DFT results

## Cs2AlPu3O12 [R-3m, no. 166]
r2SCAN results
magnetic moment: 3.00 μB per formula unit

## Mn2Ni3Cu [P4/mmm, no. 123]
r2SCAN results
magnetic moment: 0.02 μB per formula unit

## Ni9Ge [P4/m, no. 83]
PBEsol results
magnetic moment: 3.17 μB per formula unit

## K2Ag [P-3m1, no. 164]
r2SCAN+rVV10 results
magnetic moment: 0.00 μB per formula unit

## AcNbO4 [I41/a, no. 88]
r2SCAN results
magnetic moment: 0.00 μB per formula unit

## ScBiFe2O6 [R3, no. 146]
HSE06 results
remark: not the ground state
magnetic moment: 10.0 μB per formula unit

## Y3Al2Sn2 [Immm]
r2SCAN+rVV10 results
magnetic moment: 0.00 μB per formula unit

## NaGaS2 [C2]
r2SCAN+rVV10 results
magnetic moment: 0.00 μB per formula unit

## Cu2MnIn [Fm-3m, no. 225]
r2SCAN results
magnetic moment: 4.02 μB per formula unit

## Sr2ZrCl8 [P21/c, no. 14]
r2SCAN+rVV10 results
magnetic moment: 0.00 μB per formula unit

## Li2ReBr6 [P-31m, no. 162]
r2SCAN+rVV10 results
magnetic moment: 0.00 μB per formula unit

## Sr8PN2 [C2/m, no. 12]
r2SCAN+rVV10 results
magnetic moment: 0.87 μB per formula unit

## (S6)2(SCl3)(AsCl6) [R3, no. 146]
r2SCAN+D4 results
magnetic moment: 0.00 μB per formula unit

## FeScTaO5 [Cmc21, no. 36]
r2SCAN+U results
magnetic moment: 0.00 μB per formula unit

## NaBa2ScO4 [P4/mmm]
r2SCAN results
magnetic moment: 0.00 μB per formula unit

## SrCd11Zn11BeO24 [P1, no. 1]
B3LYP results
magnetic moment: 0.00 μB per formula unit

## Cr3MnSe8 [R-3m, no. 166]
vdW-DF2 results
magnetic moment: 9.78 μB per formula unit

## Be2PI [Pna21, no. 33]
r2SCAN results
magnetic moment: 0.00 μB per formula unit

## HfVS2Se2 [Pm]
r2SCAN+D3(BJ) results
remark: another spin order may be lower
magnetic moment: 1.08 μB per formula unit

## Sc3ZrIn4 [Pmma]
r2SCAN results
magnetic moment: 0.00 μB per formula unit

## BiAlSe2F4 [P21]
r2SCAN+rVV10 results
magnetic moment: 0.00 μB per formula unit

## (OF2)(CF4) [Imm2, no. 44]
HSE06+D3 results
magnetic moment: 0.00 μB per formula unit

## Ti4Re3Cu [P4/mmm]
r2SCAN results
magnetic moment: 0.00 μB per formula unit

## Ta2Fe2Ru3 [I4/mmm, no. 139]
r2SCAN results
magnetic moment: 7.37 μB per formula unit

## Sc3Al5O12 [Ia-3d, no. 230]
r2SCAN results
magnetic moment: 0.00 μB per formula unit

## Na4Ra2SnAs4 [P61, no. 169]
r2SCAN+rVV10 results
magnetic moment: 0.00 μB per formula unit

## ThGe2O6 [R32, no. 155]
PBEsol results
magnetic moment: 0.00 μB per formula unit

## CuSH [R3m, no. 160]
r2SCAN+rVV10 results
magnetic moment: 0.00 μB per formula unit

## KLiO [Cmce]
r2SCAN+rVV10 results
magnetic moment: 0.00 μB per formula unit

## Li5Au4O8F [C2/m, no. 12]
r2SCAN results
magnetic moment: 0.00 μB per formula unit

## CrSnF6 [R-3]
PBE results
remark: another spin order may be lower
magnetic moment: 3.71 μB per formula unit

## Hf2NbFe5B2 [P4/mbm]
r2SCAN results
magnetic moment: 1.10 μB per formula unit